Computed values

Cs<sub>2</sub>CuI<sub>8</sub> (P-1, #2) was studied in r2SCAN+rVV10, where its energy above the ground-state hull equals 37 meV atom⁻¹, its atomization energy per atom equals 2.28 eV/atom, its crystallographic density D<sub>x</sub> equals 4.76 g/cc and its heat of formation with spin-orbit effects included equals -0.698 eV/atom.

cubic SrPd<sub>2</sub>(100) on top of orthorhombic Bi<sub>2</sub>TeO<sub>6</sub>(010) was studied in r2SCAN+rVV10 (remark: this method failed a lab check: work of separation), where its W<sub>sep</sub> equals 1.91 J/m^2.